r²SCAN+rVV10 with HSE06 band edges run on Fm-3m LaTe(100) on P63mc ZnO(10-10) (remark: this method failed a lab check: a barrier's change between two metals on one substrate) finished: electron injection barrier = -0.33 eV, hole injection barrier = 2.85 eV
r²SCAN+rVV10 with HSE06 band edges run on LaScO3(001) covered by Ag(001) finished: electron injection barrier = 2.69 eV
hybrid DFT (HSE06) run on C_Ge at the Al(001)/Ge(001) interface, 1.55·10¹⁴ at./cm² (remark: another sort of site lies lower; an idealized interface; the same calculation in r2SCAN failed its lab check) finished: Schottky barrier height for electrons = 0.58 eV, φ_B,p = 0.17 eV
r²SCAN with HSE06 band edges run on VPd3 on Ge(111) (remark: this method failed its lab check) finished: electron injection barrier = 0.67 eV, hole injection barrier = -0.02 eV
r²SCAN+rVV10 with HSE06 band edges run on tetragonal CuMnAs(001)/cubic LiAlSi(100) Schottky contact (remark: this method failed a lab check: a barrier's change between two metals on one substrate) finished: electron injection barrier = 0.243 eV, hole injection barrier = 0.220 eV
r²SCAN with HSE06 band edges run on NiZn contact on CdZnTe2(001) (remark: this method failed its lab check) finished: electron injection barrier = 0.64 eV, hole injection barrier = 0.83 eV
r²SCAN+rVV10 with HSE06 band edges run on Cmcm NiB(010) on F-43m ScPdSb(100) (remark: this method failed a lab check: a barrier's change between two metals on one substrate) finished: electron injection barrier = 0.527 eV, hole injection barrier = -0.127 eV
r²SCAN+rVV10 with HSE06 band edges run on AlF3(11−20) covered by Ni(111) finished: electron injection barrier = 1.89 eV